Calculated properties

formula & symmetry & method & result \\
\hline
CoFeTaTi & F$\bar{4}$3m, #216 & r2SCAN+rVV10 & unit cell volume 219.2 Å³; number of formula units Z 4 \\
NSc$_3$Si & P4/mbm, #127 & r2SCAN meta-GGA & volume of the conventional unit cell (10 atoms) 163.2 Å³ \\